We ran r2SCAN on Li2YScAg2In2 in P-4m2 and found that its states at the Fermi level is 0.17 per eV per atom.

We ran r2SCAN on Zr2NiIn5 in P42/mnm and found that its states at the Fermi level is 0.36 per eV per atom.

When Ti3Co4In in P4/mmm is calculated with r2SCAN, the states at the Fermi level is 0.35 per eV per atom.

When Y4MgZn2Ga in R-3m is calculated with r2SCAN, the states at the Fermi level is 0.80 per eV per atom.